{"compound": "InGa2PAs2", "space_group": "Imm2", "method": "PET-OMAD-S (machine-learned potential)", "unit cell volume [Å³]": 282.8, "number of atoms in the cell": 12, "volume per atom [Å³]": 23.57}
{"compound": "rubidium potassium bromide RbKBr2", "space_group": "Fm-3m", "method": "DFT (r2SCAN)", "unit cell volume [Å³]": 534.6, "number of formula units Z": 4, "volume per atom [Å³]": 33.42}
{"compound": "mercury molybdenum nitride Hg3MoN4", "space_group": "Pmn21", "method": "HISS", "unit cell volume [Å³]": 247.4, "number of atoms in the cell": 16}
{"compound": "thallium iron oxide TlFeO3", "space_group": "Pnma", "method": "r²SCAN+U", "cell volume V (Z = 4) [Å³]": 228.8}
{"compound": "lithium aluminum boride LiAl2B2", "space_group": "P3m1", "method": "DFT-PBE", "unit cell volume (Z = 3) [Å³]": 181.6}
{"compound": "europium osmium phosphide EuOs2P2", "space_group": "I4/mmm", "method": "DFT (r2SCAN)", "volume of the conventional unit cell (Z = 2) [Å³]": 175.6, "volume per atom [Å³]": 17.56}
{"compound": "As4S29", "space_group": "P1", "method": "r²SCAN+rVV10", "cell volume (33 atoms) [Å³]": 913.8, "volume per atom [Å³]": 27.69}
{"compound": "RbH4Cl", "space_group": "Pmmn", "method": "DFT (r2SCAN)", "volume of the conventional unit cell (12 atoms) [Å³]": 206.9}
{"compound": "NiTiTeO6", "space_group": "P-31c", "method": "r²SCAN+U", "conventional cell volume [Å³]": 197.1, "number of formula units Z": 2}
{"compound": "ordered Ta1.5Nb1.5Ge", "space_group": "R32", "method": "DFT-PBE", "cell volume V (hexagonal axes) [Å³]": 417.1, "number of atoms in the cell": 24}
{"compound": "La4CoSn", "space_group": "C2/m", "method": "DFT (r2SCAN)", "unit cell volume [Å³]": 720.0, "number of atoms in the cell": 24}
{"compound": "ReMoS2Te2", "space_group": "P3m1", "method": "optB88-vdW", "unit cell volume [Å³]": 129.4, "number of atoms in the cell": 6, "volume per atom [Å³]": 21.56}
{"compound": "strontium zinc oxide SrZn2O3", "space_group": "Immm", "method": "SevenNet-0 (machine-learned potential)", "unit cell volume [Å³]": 153.0, "number of formula units Z": 2, "volume per atom [Å³]": 12.75}
{"compound": "palladium cobalt platinum germanide PdCo2PtGe2", "space_group": "P3m1", "method": "HSE12s", "volume of the conventional unit cell (6 atoms) [Å³]": 80.65, "volume per atom [Å³]": 13.44}
{"compound": "magnesium zinc scandium oxide MgZnSc4O8", "space_group": "F-43m", "method": "PW91", "unit cell volume [Å³]": 684.1, "number of formula units Z": 4}
{"compound": "Al2NiFeIr2Zr2", "space_group": "P-4m2", "method": "PET-OMat-S (machine-learned potential)", "unit cell volume (8 atoms) [Å³]": 121.4}
{"compound": "magnesium cadmium zinc selenide MgCdZn4Se6", "space_group": "Cm", "method": "hybrid DFT (HSE06)", "unit cell volume (24 atoms) [Å³]": 590.6, "volume per atom [Å³]": 24.61}
{"compound": "Ti4RhAg", "space_group": "P4/mmm", "method": "DFT-PBEsol", "volume of the unit cell (Z = 1) [Å³]": 95.01}
{"compound": "strontium lead selenide SrPb3Se4", "space_group": "Cmmm", "method": "DFT-PBEsol", "conventional cell volume (16 atoms) [Å³]": 461.8, "volume per atom [Å³]": 28.86}
{"compound": "hcp Sn", "space_group": "P63/mmc", "method": "DFT (r2SCAN)", "volume of the conventional unit cell (2 atoms) [Å³]": 54.09}
{"compound": "GeSi2C2Sn", "space_group": "Imm2", "method": "PET-OMat-S (machine-learned potential)", "volume of the unit cell (12 atoms) [Å³]": 184.6}
{"compound": "EuNiGa6", "space_group": "P4/mmm", "method": "DFT-PBEsol", "unit cell volume [Å³]": 139.1, "number of atoms in the cell": 8}
{"compound": "AlIn3N4", "space_group": "Pm-3m", "method": "DFT (r2SCAN)", "cell volume (8 atoms) [Å³]": 93.78, "volume per atom [Å³]": 11.72}
{"compound": "GaInPAs", "space_group": "P2221", "method": "revPBE0", "unit cell volume [Å³]": 196.3, "number of formula units Z": 2}
{"compound": "Cu2BeGeTeSe3", "space_group": "P1", "method": "DFT (r2SCAN)", "unit cell volume [Å³]": 172.4, "number of atoms in the cell": 8}
{"compound": "trigonal BaSi2", "space_group": "P-3m1", "method": "DFT-PBE", "conventional cell volume [Å³]": 76.52, "number of atoms in the cell": 3}
{"compound": "Sc2AgGa3", "space_group": "Pmm2", "method": "PET-OMat-S (machine-learned potential)", "unit cell volume [Å³]": 110.7, "number of atoms in the cell": 6}
{"compound": "BaTiSe3", "space_group": "P3m1", "method": "optB88-vdW", "volume of the conventional unit cell [Å³]": 137.8, "number of atoms in the cell": 5}
{"compound": "Ni3IrGeSi3", "space_group": "Pm", "method": "DFT-PBEsol", "cell volume [Å³]": 102.5, "number of atoms in the cell": 8}
{"compound": "NiWP2", "space_group": "P63/mmc", "method": "mBEEF", "unit cell volume (8 atoms) [Å³]": 105.3}
{"compound": "francium lithium iodide FrLi2I3", "space_group": "P-4m2", "method": "r²SCAN+rVV10", "unit cell volume [Å³]": 225.7, "number of atoms in the cell": 6, "volume per atom [Å³]": 37.62}
{"compound": "lithium platinum oxide LiPtO2", "space_group": "C2/m", "method": "DFT (r2SCAN)", "unit cell volume [Å³]": 170.1, "number of formula units Z": 4}